At the PET-OMat-S (machine-learned potential) level, Ti2CoCu (No. 6) shows a conventional cell volume (4 atoms) of 54.95 Å³.